DFT results

We ran r2SCAN on Cs2RbAg2F7 (I4/mmm) and found that its colour CIELAB (L*) is 45, its colour CIELAB (a*) is 33, its colour CIELAB (b*) is 71 and its colour CIELAB (C*) is 78.